Simulation summary

Sn$_{3}$GaCuMgAs$_{6}$ (space group P$\bar{4}$2m) by RPBE (remark: −0.16 eV on another face) → adsorption energy of H less that of OH by RPBE 0.32 eV